When SbGa3NAs3 [Pm] is calculated with rSCAN (remark: doubtful: it includes the strain energy of another functional's geometry), the enthalpy of formation is -0.09 eV/atom.
We ran r²SCAN shifted to the HSE06 gap on La7GdO12 [I212121] and found that its index of refraction along a at a wavelength of 589 nm is 1.99, its n (E ∥ b, λ = 589 nm) is 1.98 and its RI at 589 nm (along c) is 1.98.
We ran HSE06 on CaIr4In2Sn4 [I-42m] and found that its calculated minimum direct band gap is 0.45 eV and its bandgap calculated with spin–orbit coupling (SOC) is 0.00 eV.
When tetragonal Sc2WO6 [No. 136] is calculated with r2SCAN (remark: without LO-TO splitting), the ω_max(Γ) is 863 1/cm.